Computed values

When hole-type charge carriers in Hf₂ZrPd₄Sb₄ (I4̄2m) is calculated with HSE06+SOC, the Seebeck coefficient S at T = 900 K and doping concentration 1e+18 cm⁻³ is 462 μV K⁻¹, the Seebeck coefficient S at T = 900 K and doping concentration 1e+19 cm⁻³ is 519 μV K⁻¹, the Seebeck coefficient S at T = 900 K and doping concentration 1e+20 cm⁻³ is 327 μV K⁻¹ and the Seebeck coefficient S at T = 900 K and doping concentration 1e+21 cm⁻³ is 142 μV K⁻¹.
We ran HSE06+SOC on conduction-band electrons in Cu₂SiO₃ (Cmc2₁) and found that its Seebeck coefficient S at T = 900 K and doping concentration 1e+18 cm⁻³ is -599 μV K⁻¹, its Seebeck coefficient S at T = 900 K and doping concentration 1e+19 cm⁻³ is -401 μV K⁻¹, its Seebeck coefficient S at T = 900 K and doping concentration 1e+20 cm⁻³ is -211 μV K⁻¹ and its Seebeck coefficient S at T = 900 K and doping concentration 1e+21 cm⁻³ is -71 μV K⁻¹.
When conduction-band electrons in yttrium pentaphosphide (P2₁/m) is calculated with r²SCAN+SOC (remark: The undoped crystal's own electrons and holes change the coefficient by 10 μV/K or more up to 10¹⁹ per cm³ at 600 K and up to 10¹⁹ at 900 K, and the second set's often at heavier doping and lower temperature too. Those values hang on the gap, and on giving electrons and holes the same relaxation time. r2SCAN usually makes a gap too narrow. HSE06 gives these bands a gap of 0.70 eV), the Seebeck coefficient S at T = 900 K and doping concentration 1e+18 cm⁻³ is -132 μV K⁻¹, the Seebeck coefficient S at T = 900 K and doping concentration 1e+19 cm⁻³ is -206 μV K⁻¹, the Seebeck coefficient S at T = 900 K and doping concentration 1e+20 cm⁻³ is -181 μV K⁻¹ and the Seebeck coefficient S at T = 900 K and doping concentration 1e+21 cm⁻³ is -63 μV K⁻¹.
When hole-type charge carriers in wurtsalt ZnZrN₂ is calculated with HSE06+SOC, the Seebeck coefficient S at T = 900 K and doping concentration 1e+18 cm⁻³ is 687 μV K⁻¹, the Seebeck coefficient S at T = 900 K and doping concentration 1e+19 cm⁻³ is 490 μV K⁻¹, the Seebeck coefficient S at T = 900 K and doping concentration 1e+20 cm⁻³ is 298 μV K⁻¹ and the Seebeck coefficient S at T = 900 K and doping concentration 1e+21 cm⁻³ is 152 μV K⁻¹.
We ran HSE06+SOC on conduction-band electrons in Sr₂MgAsP (Cmc2₁) and found that its Seebeck coefficient S at T = 900 K and doping concentration 1e+18 cm⁻³ is -576 μV K⁻¹, its Seebeck coefficient S at T = 900 K and doping concentration 1e+19 cm⁻³ is -380 μV K⁻¹, its Seebeck coefficient S at T = 900 K and doping concentration 1e+20 cm⁻³ is -201 μV K⁻¹ and its Seebeck coefficient S at T = 900 K and doping concentration 1e+21 cm⁻³ is -91 μV K⁻¹.
When conduction-band electrons in vanadium(V) oxide (Cc) is calculated with r²SCAN+SOC, the Seebeck coefficient S at T = 900 K and doping concentration 1e+18 cm⁻³ is -714 μV K⁻¹, the Seebeck coefficient S at T = 900 K and doping concentration 1e+19 cm⁻³ is -516 μV K⁻¹, the Seebeck coefficient S at T = 900 K and doping concentration 1e+20 cm⁻³ is -319 μV K⁻¹ and the Seebeck coefficient S at T = 900 K and doping concentration 1e+21 cm⁻³ is -135 μV K⁻¹.
We ran HSE06+SOC on hole-type charge carriers in C₆H₁₂Cl₂GeSe₂ (Cmc2₁) and found that its Seebeck coefficient S at T = 900 K and doping concentration 1e+18 cm⁻³ is 730 μV K⁻¹, its Seebeck coefficient S at T = 900 K and doping concentration 1e+19 cm⁻³ is 532 μV K⁻¹, its Seebeck coefficient S at T = 900 K and doping concentration 1e+20 cm⁻³ is 332 μV K⁻¹ and its Seebeck coefficient S at T = 900 K and doping concentration 1e+21 cm⁻³ is 124 μV K⁻¹.
We ran r²SCAN+SOC on holes in SrMg2Ga2N4 (Cm) and found that its Seebeck coefficient S at T = 900 K and doping concentration 1e+18 cm⁻³ is 859 μV K⁻¹, its Seebeck coefficient S at T = 900 K and doping concentration 1e+19 cm⁻³ is 661 μV K⁻¹, its Seebeck coefficient S at T = 900 K and doping concentration 1e+20 cm⁻³ is 463 μV K⁻¹ and its Seebeck coefficient S at T = 900 K and doping concentration 1e+21 cm⁻³ is 267 μV K⁻¹.
We ran HSE06+SOC on holes in Zn7P10 (Fdd2) and found that its Seebeck coefficient S at T = 900 K and doping concentration 1e+18 cm⁻³ is 736 μV K⁻¹, its Seebeck coefficient S at T = 900 K and doping concentration 1e+19 cm⁻³ is 538 μV K⁻¹, its Seebeck coefficient S at T = 900 K and doping concentration 1e+20 cm⁻³ is 342 μV K⁻¹ and its Seebeck coefficient S at T = 900 K and doping concentration 1e+21 cm⁻³ is 159 μV K⁻¹.
When conduction-band electrons in bismuth metaphosphate (P2₁/c) is calculated with r²SCAN+SOC, the Seebeck coefficient S at T = 900 K and doping concentration 1e+18 cm⁻³ is -776 μV K⁻¹, the Seebeck coefficient S at T = 900 K and doping concentration 1e+19 cm⁻³ is -577 μV K⁻¹, the Seebeck coefficient S at T = 900 K and doping concentration 1e+20 cm⁻³ is -378 μV K⁻¹ and the Seebeck coefficient S at T = 900 K and doping concentration 1e+21 cm⁻³ is -178 μV K⁻¹.
When electrons in Li2CeN2 (P-3m1) is calculated with HSE06+SOC (remark: The electrons are so heavy that they may hop rather than move in bands, which the calculation assumes), the Seebeck coefficient S at T = 900 K and doping concentration 1e+18 cm⁻³ is -915 μV K⁻¹, the Seebeck coefficient S at T = 900 K and doping concentration 1e+19 cm⁻³ is -717 μV K⁻¹, the Seebeck coefficient S at T = 900 K and doping concentration 1e+20 cm⁻³ is -519 μV K⁻¹ and the Seebeck coefficient S at T = 900 K and doping concentration 1e+21 cm⁻³ is -320 μV K⁻¹.
We ran HSE06+SOC on hole-type charge carriers in In₂BP₃O₁₂ (P6₃/m) (remark: The holes are so heavy that they may hop rather than move in bands, which the calculation assumes) and found that its Seebeck coefficient S at T = 900 K and doping concentration 1e+18 cm⁻³ is 870 μV K⁻¹, its Seebeck coefficient S at T = 900 K and doping concentration 1e+19 cm⁻³ is 672 μV K⁻¹, its Seebeck coefficient S at T = 900 K and doping concentration 1e+20 cm⁻³ is 473 μV K⁻¹ and its Seebeck coefficient S at T = 900 K and doping concentration 1e+21 cm⁻³ is 276 μV K⁻¹.
When hole-type charge carriers in chalcopyrite zinc germanium arsenide (I4̄2d) is calculated with r²SCAN+SOC (remark: The undoped crystal's own electrons and holes change the coefficient by 10 μV/K or more up to 10¹⁹ per cm³ at 900 K, and the second set's often at heavier doping and lower temperature too. Those values hang on the gap, and on giving electrons and holes the same relaxation time. r2SCAN usually makes a gap too narrow. HSE06 gives these bands a gap of 0.96 eV), the Seebeck coefficient S at T = 900 K and doping concentration 1e+18 cm⁻³ is 164 μV K⁻¹, the Seebeck coefficient S at T = 900 K and doping concentration 1e+19 cm⁻³ is 410 μV K⁻¹, the Seebeck coefficient S at T = 900 K and doping concentration 1e+20 cm⁻³ is 238 μV K⁻¹ and the Seebeck coefficient S at T = 900 K and doping concentration 1e+21 cm⁻³ is 103 μV K⁻¹.
When electrons in CrVO4-type InPO4 (Cmcm) is calculated with r²SCAN+SOC, the Seebeck coefficient S at T = 900 K and doping concentration 1e+18 cm⁻³ is -514 μV K⁻¹, the Seebeck coefficient S at T = 900 K and doping concentration 1e+19 cm⁻³ is -318 μV K⁻¹ and the Seebeck coefficient S at T = 900 K and doping concentration 1e+20 cm⁻³ is -140 μV K⁻¹.
We ran HSE06+SOC on conduction-band electrons in Ag₂MgSiTe₄ (I4̄2m) and found that its Seebeck coefficient S at T = 900 K and doping concentration 1e+18 cm⁻³ is -561 μV K⁻¹, its Seebeck coefficient S at T = 900 K and doping concentration 1e+19 cm⁻³ is -370 μV K⁻¹, its Seebeck coefficient S at T = 900 K and doping concentration 1e+20 cm⁻³ is -208 μV K⁻¹ and its Seebeck coefficient S at T = 900 K and doping concentration 1e+21 cm⁻³ is -91 μV K⁻¹.
We ran HSE06+SOC on hole-type charge carriers in SrMgBiF (P4/nmm) and found that its Seebeck coefficient S at T = 900 K and doping concentration 1e+18 cm⁻³ is 412 μV K⁻¹, its Seebeck coefficient S at T = 900 K and doping concentration 1e+19 cm⁻³ is 391 μV K⁻¹, its Seebeck coefficient S at T = 900 K and doping concentration 1e+20 cm⁻³ is 214 μV K⁻¹ and its Seebeck coefficient S at T = 900 K and doping concentration 1e+21 cm⁻³ is 105 μV K⁻¹.